r2SCAN predicts that CaCu2Si2 [I4/mmm, No. 139] has an absorption of a small sphere in water (400 to 700 nm) of 20 μm²/μm³ and an absorption of a small sphere in water (700 to 1350 nm) of 9.0 μm²/μm³.
r2SCAN predicts that NiIrCuGa [F-43m, No. 216] has an absorption of a small sphere in water (400 to 700 nm) of 17 μm²/μm³ and an absorption of a small sphere in water (700 to 1350 nm) of 5.1 μm²/μm³.
r2SCAN gives Sr2ScTeO6 [R-3] an absorption of a small sphere in water (400 to 700 nm) of 1.5 μm²/μm³ and an absorption of a small sphere in water (700 to 1350 nm) of 3.3 μm²/μm³.
r2SCAN gives Cr2Ni5Rh [Immm] an absorption of a small sphere in water (400 to 700 nm) of 14 μm²/μm³ and an absorption of a small sphere in water (700 to 1350 nm) of 3.7 μm²/μm³.
r2SCAN+rVV10 gives Sr6RhPd [Amm2] an absorption of a small sphere in water (400 to 700 nm) of 37 μm²/μm³ and an absorption of a small sphere in water (700 to 1350 nm) of 8.0 μm²/μm³.
r2SCAN predicts that TaPt6In [P4/mmm, No. 123] has an absorption of a small sphere in water (400 to 700 nm) of 7.9 μm²/μm³ and an absorption of a small sphere in water (700 to 1350 nm) of 2.2 μm²/μm³.
r2SCAN predicts that Sc5SiSe4 [I4/m] has an absorption of a small sphere in water (400 to 700 nm) of 16 μm²/μm³ and an absorption of a small sphere in water (700 to 1350 nm) of 18 μm²/μm³.
r2SCAN+rVV10 predicts that SrCa2GaN [P4/mmm] has an absorption of a small sphere in water (400 to 700 nm) of 16 μm²/μm³ and an absorption of a small sphere in water (700 to 1350 nm) of 13 μm²/μm³.
r2SCAN gives ZrPdAg [P6_3/mmc, No. 194] an absorption of a small sphere in water (400 to 700 nm) of 21 μm²/μm³ and an absorption of a small sphere in water (700 to 1350 nm) of 6.0 μm²/μm³.
r2SCAN gives CoPtGe2 [Pmc2_1, No. 26] an absorption of a small sphere in water (400 to 700 nm) of 11 μm²/μm³ and an absorption of a small sphere in water (700 to 1350 nm) of 3.0 μm²/μm³.
r2SCAN predicts that Y5Ru4Sn [P4/mmm, No. 123] has an absorption of a small sphere in water (400 to 700 nm) of 17 μm²/μm³ and an absorption of a small sphere in water (700 to 1350 nm) of 6.4 μm²/μm³.
r2SCAN gives CaYPt2 [Amm2, No. 38] an absorption of a small sphere in water (400 to 700 nm) of 14 μm²/μm³ and an absorption of a small sphere in water (700 to 1350 nm) of 6.9 μm²/μm³.